- Th3Sn2O8 (space group I4/mmm): r²SCAN+rVV10 average volume per atom 15.5 A^3/atom
- rhombohedral Mg3Ni4O8 (space group R-3m), double counting: following, kelvin: 600: PBEsol+DMFT at 600 K, paramagnetic calculated paramagnetic-phase band gap from dynamical mean-field theory 1.3 eV, largest long-lived local moment along one axis in paramagnetic DMFT 1.9 Bohr magnetons, largest instantaneous local magnetic moment along one axis from DMFT 1.91 Bohr magnetons
- monoclinic RbGeCl3 (space group P21/m): DD-RSH-CAM with spin-orbit coupling calculated minimum direct energy gap less the fundamental gap with the dielectric-dependent range-separated hybrid DD-RSH-CAM 0.02 eV
- rhombohedral CaB2O2S2 (space group R-3): r²SCAN magnetic moment 0.00 μB/atom
- orthorhombic CeNiSn (space group Pnma): r²SCAN formation enthalpy -0.62 eV/atom
- β-LiAl (space group Fd-3m): PET-OMAD-S (machine-learned potential) (remark: without LO-TO splitting) top zone-centre optical mode 359 cm-1
- B4As2Cl4 (space group Fdd2): r²SCAN+rVV10 average volume per atom 22.6 A^3/atom
- ZrSeTe, point defect Y_Zr in a sheet, 25% Y-doped: PBE+SOC (remark: doubtful) N(E) within ~0.4 eV of E_F 0.240 states/eV per atom
- monoclinic Rb2BeCl4 (space group P21/m): PBE magnetic moment 0.00 μB/atom
- orthorhombic CaAu (space group Cmcm): PBE average volume per atom 25.8 A^3/atom
- tetragonal CuSnO2 (space group P4mm), free-standing 2D crystal, thickness 1 layer: LDA (remark: doubtful) cleavage energy E_cl 0.43 J/m^2
- cristobalite-type BAsO4: r²SCAN volumetric mass density 3.62 g/cm³, energy above the convex hull of competing phases -50 meV per atom [observed: density 3.642 g/cm³]
- rhombohedral Zr2Te3Br (space group R3m): rev-vdW-DF2 formation enthalpy -0.96 eV/atom
- Bi2STe2, free-standing 2D crystal: PBE0@PBE (remark: doubtful) ionisation energy 6.68 eV
- tetragonal LiNiH2 (space group P4/mmm): PBE longitudinal sound speed in the polycrystalline material 6.673 km s⁻¹, polycrystalline shear wave velocity 3.856 km s⁻¹, θ_D from the mean sound velocity 684.7 K
- monoclinic RhO2H (space group C2/m): r²SCAN volumetric mass density 6.16 g/cm³, cohesive energy of the solid 4.33 eV/atom
- tetragonal K2MgSiS4 (space group I-4): HSEsol magnetic moment 0.00 μB/atom
- cubic ordered Mg2Si0.75Ge0.25 (space group Pm-3m): PBEsol formation enthalpy -0.19 eV/atom
- triclinic PtPo2I6 (space group P-1): r²SCAN+rVV10 calculated direct gap E_g^dir 1.56 eV
- tetragonal ThTe5 (space group P4/nmm): r²SCAN+rVV10 formation enthalpy -0.65 eV/atom
- kesterite Cu2ZnGeSe4: r²SCAN+rVV10 m*_DOS,e 0.07 m0, lightest principal electron mass 0.08 m0, effective electron mass m_n* in the direction of largest mass 0.09 m0, splitting between the lowest and next conduction bands at the conduction band minimum 1.53 eV, hole density-of-states effective mass 0.79 m0, m_h* along the lightest direction 0.50 m0
- Ru3RhB6 (space group P-6m2): r²SCAN volumetric mass density 8.31 g/cm³, energy above the convex hull of competing phases 43 meV per atom, cohesive energy of the solid 6.46 eV/atom, electronic DOS g(E_F) 0.33 per eV per atom
- cubic LiTi2Sn (space group Fm-3m): a learned potential, which relaxed it where DFT didn't V (MLIP-relaxed) 17.33 A^3/atom, formation energy ΔE_f predicted by a machine-learned interatomic potential (MLIP) for its own relaxed structure -0.158 eV/atom, energy above the convex hull after relaxation with a machine-learned potential alone 219 meV per atom
- hexagonal PrCuPb (space group P63/mmc): r²SCAN (remark: 4f levels left out) calculated energy gap 0.00 eV